Computed values

[r2SCAN+rVV10] Cs1 Cu1 K2 S2 (space group Pnnm): formation energy relative to the convex hull = 4 meV/atom, E_coh = 3.24 eV atom⁻¹, ρ_calc = 3.10 g/cm^3
[r2SCAN] Cu3AsS (space group P21/m): real part of the dielectric function at 633 nm = -5.0, ε_2 at 633 nm = 4.4